Task: estimate the DFT-HSE06 result for Mg3Pd4Cd2 (P-3m1).
Answer: cell volume V (Z = 1) 152.6 Å³

Q: What does DFT (LDA) give for ordered Ge0.3Si0.7 (Imm2)?
A: The unit-cell volume is 403.5 Å³ and the number of atoms in the cell is 20.

Q: What does DFT-PBEsol give for Y2SeH4 (R-3m)?
A: The volume of the conventional unit cell (hexagonal axes, Z = 3) is 254.2 Å³.

Q: What does DFT-r2SCAN give for Li3Ni2Nb3O12 (R3)?
A: The conventional cell volume (hexagonal axes) is 603.0 Å³ and the number of atoms in the cell is 60.

Task: estimate the r2SCAN+U result for Zn2MnWO6 (R3).
Answer: volume of the unit cell (hexagonal axes) 328.8 Å³ and number of formula units Z 3

Task: estimate the DFT-PBEsol result for wurtzite magnesium monoxide (P6_3mc).
Answer: cell volume V 47.33 Å³ and number of formula units Z 2

Q: What does DFT-r2SCAN give for Mn5Pd6Zn (Immm)?
A: The volume of the unit cell is 350.2 Å³ and the number of formula units Z is 2.

Q: What does DFT-PBEsol give for NaCu2SbS4 (I-42m)?
A: The cell volume is 340.7 Å³ and the number of atoms in the cell is 16.

Task: estimate the DFT-r2SCAN result for magnesium metaborate (Pbcn).
Answer: unit cell volume (28 atoms) 271.0 Å³ and volume per atom 9.680 Å³

Task: estimate the optB86b-vdW result for lanthanum trialuminide (R-3m).
Answer: unit-cell volume (hexagonal axes) 759.5 Å³ and number of atoms in the cell 36

Task: estimate the DFT-PBEsol result for Tl2RuCl2Br4 (C2/m).
Answer: volume of the conventional unit cell (18 atoms) 486.4 Å³ and volume per atom 27.02 Å³

Q: What does GFN1-xTB (tight binding) give for SnGe3Si6 (I-4m2)?
A: The volume of the conventional unit cell is 470.2 Å³ and the number of formula units Z is 2.

Q: What does MACE-MPA-0 (machine-learned potential) give for GdAgOTe (P4/nmm)?
A: The unit cell volume (8 atoms) is 169.2 Å³.

Q: What does DFT-r2SCAN give for Rb2CuAgZn2S4 (C2/m)?
A: The unit-cell volume is 482.6 Å³ and the number of atoms in the cell is 20.

Q: What does MACE-MPA-0 (machine-learned potential) give for Mg2CdHgSSe3 (Amm2)?
A: The volume of the unit cell is 445.7 Å³ and the number of formula units Z is 2.

Task: estimate the DFT-r2SCAN result for Ba3In2O6 (I4/mmm).
Answer: unit cell volume 382.8 Å³, number of formula units Z 2 and volume per atom 17.40 Å³

Task: estimate the DFT-PBEsol result for K3SbTe3 (R3m).
Answer: unit cell volume (hexagonal axes) 793.8 Å³ and number of formula units Z 3

Task: estimate the DFT-r2SCAN result for EuHg (Pm-3m).
Answer: conventional cell volume (2 atoms) 57.75 Å³

Q: What does DFT-PBEsol give for Nb4Ge4BiSb3 (I4mm)?
A: The cell volume V (24 atoms) is 455.2 Å³.

Q: What does DFT-PBE give for Rb4ZrS4 (P-42_1c)?
A: The volume of the unit cell is 648.0 Å³ and the number of formula units Z is 2.

Task: estimate the PET-OMat-S (machine-learned potential) result for ZnBe4SeTe4 (Imm2).
Answer: conventional cell volume 457.5 Å³ and number of atoms in the cell 20

Task: estimate the DFT-PBEsol result for Sr2SnPbO6 (P4/mmm).
Answer: cell volume V (10 atoms) 142.8 Å³

Task: estimate the DFT-r2SCAN result for LiEu2N (P-3m1).
Answer: unit cell volume 197.8 Å³ and number of formula units Z 2

Q: What does MACE-MPA-0 (machine-learned potential) give for Sc5InN6 (Cmmm)?
A: The cell volume V is 280.8 Å³ and the number of formula units Z is 2.